{"formula": "P21/c Pt5Se4(001) on F-43m InSb(110)", "xc": "r2SCAN+rVV10 with HSE06 band edges", "remark": "this method failed a lab check: a barrier's change between two metals on one substrate", "Schottky barrier Φn [eV]": 0.00, "Schottky barrier Φp [eV]": 0.09}
{"formula": "Ca2BiO2(AsO4)", "sg": "Cmc21", "xc": "r2SCAN shifted to the HSE06 gap", "direct absorption onset at α = 1 μm⁻¹ [eV]": 4.93, "computed optical absorption onset relative to Eg [eV]": 0.40, "direct absorption onset at α = 10 μm⁻¹ [eV]": 5.63, "direct absorption coefficient at 589 nm [per μm]": 0.00, "ideal PCE at 0.5 μm absorber thickness (direct transitions only) [%]": 0.0}
{"formula": "vertical Mo0.75W0.25S2/MoTe2 heterostructure of monolayers", "xc": "r2SCAN+rVV10", "adhesion energy [meV/Å²]": 17.5, "interlayer distance d [Å]": 3.64, "potential step due to the interface dipole [eV]": 0.105}
{"formula": "Ru4GeSi3", "sg": "R3", "case": "at 2 GPa", "xc": "PET-OMat-S (machine-learned potential)", "mean κ_lat (T = 300 K) [W/m-K]": 6.774, "in-plane (⊥ c) lattice thermal conductivity at room temperature [W/m-K]": 6.614, "lattice thermal conductivity in the c direction at room temperature [W/m-K]": 7.094, "average lattice thermal conductivity of the isotopically pure crystal at room temperature [W/m-K]": 6.896}
{"formula": "interface of In0.0625Ga0.9375As0.1875P0.8125 with GaP, (001) orientation, at the in-plane lattice constant of GaP", "xc": "HSE06 with spin–orbit coupling", "electron barrier from In0.0625Ga0.9375As0.1875P0.8125 into GaP [eV]": 0.034, "hole barrier from In0.0625Ga0.9375As0.1875P0.8125 into GaP [eV]": 0.208, "computed band gap Eg of In0.0625Ga0.9375As0.1875P0.8125 [eV]": 1.976, "computed band gap Eg of GaP [eV]": 2.218}
{"formula": "SrCa3Te2S2", "sg": "Cmmm", "case": "+1.5% biaxial strain in (001), no Poisson relaxation", "xc": "DFT (r2SCAN)", "strain energy [meV per atom]": 4.370, "mean biaxial stress (tension positive) [GPa]": 1.547}
{"formula": "SrCaSe2", "sg": "R-3m", "xc": "r2SCAN and r2SCAN+rVV10", "high-frequency dielectric constant": 4.92, "phonon contribution to the static permittivity": 5.58, "optical refractive index": 2.22, "birefringence": 0.001, "reflectance R (hν < Eg)": 0.143, "electronic polarizability αe [Å³ per formula unit]": 15.2}
{"formula": "SrSiAs2", "case": "thin (110)-oriented layer, ≈10-Å-thick layer with the outermost As substituted by P, indices in the ordered crystal's lattice basis", "xc": "hybrid DFT (HSE06)", "EA [eV]": 2.77}
{"formula": "C16H23N3O5", "sg": "P1", "xc": "DFT (r2SCAN)", "Eg (r2SCAN, no SOC) [eV]": 2.87}
{"formula": "CdHg2S2Se", "sg": "Cmc21", "case": "pressurized to 1.5 GPa", "xc": "hybrid DFT (HSE06)", "computed lowest direct band-gap energy E_dir [eV]": 0.865}
{"formula": "MgScZr2C", "sg": "P4/mmm", "xc": "DFT-PBEsol", "wavenumber of the lowest-lying optical phonon at the Brillouin zone centre (negative if imaginary) [cm⁻¹]": 152.5, "300 K lattice-scattering resistivity in the basal plane [μΩ-cm]": 41.89, "phonon-limited resistivity along the c axis at room temperature [μΩ-cm]": 35.53, "electron-phonon mass enhancement parameter λ": 0.348, "electron mean free path at room temperature [nm]": 4.789}
{"formula": "SrCuZn2Al", "sg": "Imm2", "xc": "DFT (r2SCAN)", "Re(ε) at 633 nm": -15, "imaginary part of the dielectric function at 633 nm": 14}